DFT results

The (11-20) surface of Ba2NiZn (space group R3m) (6.5 Å film) was studied in HSE06 hybrid DFT, where its mean density of states in a window of roughly ±0.2 eV centred on EF equals 0.656 states/eV per atom. Zn2La3Ge (space group P-3m1, trigonal) was studied in r2SCAN meta-GGA, where its reflectance at 450 nm equals 54 %, its reflectance at 550 nm equals 56 %, its reflectance at 633 nm equals 61 % and its reflectance at 650 nm equals 61 %. Within r2SCAN meta-GGA, Au3Ca2Ge (space group Pmm2, orthorhombic) is found to have an interband ε2 at 0.5 eV of 11, an interband ε2 at 0.75 eV of 15, an interband ε2 at 1 eV of 25, an interband ε2 at 1.25 eV of 30, an interband ε2 at 1.5 eV of 20 and an interband ε2 at 2 eV of 11. Cu3SiS4 (space group Pmn21) was studied in r2SCAN meta-GGA (remark: metallic, and in good metals electrons carry most of the heat), where its bulk/shear modulus ratio equals 2.62, its longitudinal elastic wave velocity (vl) equals 5.69 km s⁻¹, its sound velocity vT (shear mode) equals 2.86 km s⁻¹, its average acoustic velocity equals 3.21 km s⁻¹, its Debye temperature θD equals 369 K and its minimum lattice thermal conductivity equals 0.95 W/m-K. GaPd6Se2 (space group I4mm, tetragonal) was studied in r2SCAN meta-GGA, where its bulk elastic modulus equals 117 GPa. Ta7LuO19 (space group P-6c2, hexagonal) was studied in r2SCAN meta-GGA, where its powder d_eff equals 0.57 pm/V, its maximum second-order NLO coefficient d for co-polarized fundamental and SH waves equals 0.82 pm/V and its Miller's delta equals 0.008 pm/V. GdOHSe (space group P2_1/m, monoclinic) was studied in r2SCAN meta-GGA, where its bulk/shear modulus ratio equals 2.27, its longitudinal elastic wave velocity (vl) equals 4.08 km s⁻¹, its sound velocity vT (shear mode) equals 2.15 km s⁻¹, its average acoustic velocity equals 2.40 km s⁻¹, its Debye temperature θD equals 276 K and its minimum lattice thermal conductivity equals 0.70 W/m-K. Within r2SCAN meta-GGA, NpEuN3 (space group Imma, orthorhombic) is found to have a Eu 5d partial density of states at the Fermi level per eV per Eu atom of 0.085, a Eu 4f partial density of states at the Fermi level per eV per Eu atom of 2.75, a Np 6d partial density of states at the Fermi level per eV per Np atom of 0.055, a Np 5f partial density of states at the Fermi level per eV per Np atom of 1.99 and a N 2p partial density of states at the Fermi level per eV per N atom of 0.27.